Computed values

## Sn3V2O8 (space group C2), two-dimensional (2D) nanosheet, 3 layers
rev-vdW-DF2 results
cleavage energy Ecl: 0.34 J/m2